Calculated properties

InAl3AsSb3 (R3m); DFT-HSE06; atomic volume: 29.0 A^3/atom
Ti3InGa2 intermetallic (P4/mmm); DFT-r2SCAN; atomic volume: 16.6 A^3/atom